Simulation summary

Formula; Space group; Theory; Remark; Result
Sn₂Ge₂SeTe₃; R3m; rVV10; -; "unit cell volume (hexagonal axes) 730.3 Å³; number of formula units Z 3; volume per atom 30.43 Å³"
PdHg₂KBr₈; P1̄; r2SCAN+rVV10; -; "unit cell volume 357.1 Å³; number of formula units Z 1"
SnInMg₂Sr; I4mm; DFT-LDA; -; "unit cell volume 262.4 Å³; number of formula units Z 2"
LiAg2AlF6; Fm-3m; PET-MAD-S 1.6 (machine-learned potential); -; unit cell volume (Z = 4) 440.1 Å³
W₂CaO₆; P4/mmm; r²SCAN; -; unit cell volume (Z = 1) 115.4 Å³
SiC; P3m1; GGA-PBEsol; -; "unit cell volume (8 atoms) 85.88 Å³; volume per atom 10.74 Å³"
kesterite SnZnCu₂Se₄; -; r²SCAN; -; unit cell volume (16 atoms) 369.8 Å³
V₂Hf₂CN₃; Cmmm; HISS; -; "unit cell volume 166.8 Å³; number of atoms in the cell 16"
GaCa₃As₃; Pnma; r2SCAN+rVV10; -; "unit cell volume (28 atoms) 677.9 Å³; volume per atom 24.21 Å³"
CoI₂; P3̄m1; rev-vdW-DF2; -; "unit cell volume (Z = 1) 80.08 Å³; volume per atom 26.69 Å³"
InAlSb2; P-4m2; GGA-PBEsol; -; "unit cell volume 127.0 Å³; number of atoms in the cell 4; volume per atom 31.74 Å³"
Al3Ga5Te2Se2S4; P1; GGA-PBEsol; doubtful; "unit cell volume 411.3 Å³; number of formula units Z 1"